YTaGe (P4/nmm); r²SCAN+rVV10, harmonic, at constant volume; harmonic heat capacity at 298 K by r2SCAN: 71.1 J/(mol K)
CoAl2 (Fm-3m); PBEsol+DMFT; electronic heat capacity coefficient γ: 5.619 mJ/(mol K²)
ScZr3 (P63/mmc); r²SCAN, harmonic; ratio of the lowest phonon gap's upper edge to its lower (1 if there is no gap) by r2SCAN: 1; zero-point energy by r2SCAN: 27.0 meV per atom; vibrational entropy at 298 K by r2SCAN: 142.8 J/(mol K)
Sr4Ta2O9 (P-3c1); harmonic phonons in HSE06 (as a correction to r²SCAN's); vibrational entropy at 298 K by HSE06: 351 J/(mol K); harmonic heat capacity at 298 K by HSE06: 300 J/(mol K); ratio of the lowest phonon gap's upper edge to its lower (1 if there is no gap) by HSE06: 1.03; highest phonon at Γ without the LO shift by HSE06: 770 cm⁻¹; most imaginary phonon (negative, or 0 if there is none) by HSE06: 0 cm⁻¹; lowest optical phonon at Γ (negative if imaginary) by HSE06: 50 cm⁻¹
WNi2Pt2 (C2/m); PBEsol+DMFT; electronic heat capacity coefficient γ: 9.635 mJ/(mol K²)
MgTiN2 (Pnma); DFT-r2SCAN; isochoric heat capacity (50 K): 4.0 J/(mol K); isochoric heat capacity (100 K): 18.4 J/(mol K); isochoric heat capacity (200 K): 50.4 J/(mol K); isochoric heat capacity (298 K): 70.0 J/(mol K); isochoric heat capacity (600 K): 90.4 J/(mol K); isochoric heat capacity (1000 K): 96.4 J/(mol K)
Ca2Cu7Zn3 (P2/m); DFT-r2SCAN; energy above hull: 0.0 meV/atom; cohesive energy: 3.17 eV/atom; states at Fermi level: 0.44 per eV per atom; unenhanced Sommerfeld coefficient: 12.5 mJ/(mol K²); density: 6.49 g/cm³
Pd3AuZn8 (C2/m); DFT-r2SCAN; energy above hull: 64 meV/atom; cohesive energy: 2.62 eV/atom; states at Fermi level: 0.28 per eV per atom; unenhanced Sommerfeld coefficient: 7.9 mJ/(mol K²); density: 10.1 g/cm³; formation energy with spin-orbit coupling: -0.327 eV/atom
BeGa2O4 (P21/m); harmonic phonons in HSE06 (as a correction to r²SCAN's); vibrational entropy at 298 K by HSE06: 108.5 J/(mol K); harmonic heat capacity at 298 K by HSE06: 117.6 J/(mol K); ratio of the lowest phonon gap's upper edge to its lower (1 if there is no gap) by HSE06: 1; highest phonon at Γ without the LO shift by HSE06: 870 cm⁻¹; most imaginary phonon (negative, or 0 if there is none) by HSE06: 0 cm⁻¹; lowest optical phonon at Γ (negative if imaginary) by HSE06: 80 cm⁻¹
Ni2Pt2GeSi (P4mm); DFT-r2SCAN; energy above hull: 5 meV/atom; cohesive energy: 5.38 eV/atom; states at Fermi level: 0.11 per eV per atom; unenhanced Sommerfeld coefficient: 1.62 mJ/(mol K²); density: 12.84 g/cm³; formation energy with spin-orbit coupling: -0.488 eV/atom
CaAgAl (Pnma); DFT-r2SCAN; energy above hull: 2 meV/atom; cohesive energy: 3.19 eV/atom; states at Fermi level: 0.32 per eV per atom; unenhanced Sommerfeld coefficient: 2.25 mJ/(mol K²); density: 4.38 g/cm³
YTiPO (P4/nmm); PBEsol+DMFT; electronic heat capacity coefficient γ: 5.184 mJ/(mol K²)
Hf5RhSb2 (I4/mcm); DFT-r2SCAN; energy above hull: 58 meV/atom; cohesive energy: 5.90 eV/atom; states at Fermi level: 0.92 per eV per atom; unenhanced Sommerfeld coefficient: 17.44 mJ/(mol K²); density: 12.37 g/cm³; formation energy with spin-orbit coupling: -0.612 eV/atom
double perovskite LiBa2ReO6 (Fm-3m); r²SCAN, quasi-harmonic to first order, at constant pressure, with the electrons' part, if any; heat capacity at constant pressure at 300 K by r2SCAN: 207 J/(mol K)
Y2Bi (Pnma); r²SCAN+rVV10; energy above hull: 47 meV/atom; cohesive energy: 4.49 eV/atom; states at Fermi level: 0.49 per eV per atom; unenhanced Sommerfeld coefficient: 3.45 mJ/(mol K²); density: 7.25 g/cm³; formation energy with spin-orbit coupling: -0.718 eV/atom
Cu2ZnSiSe2S2 (C2), element: Zn; r²SCAN, harmonic; ratio of the lowest phonon gap's upper edge to its lower (1 if there is no gap) by r2SCAN: 1.03; zero-point energy by r2SCAN: 38.1 meV per atom; vibrational entropy at 298 K by r2SCAN: 251.2 J/(mol K); mean frequency of Zn's vibrations by r2SCAN: 139 cm⁻¹; mean force constant of Zn by r2SCAN: 93 N/m; root-mean-square displacement of Zn along one axis at 0 K by r2SCAN: 0.04876 Å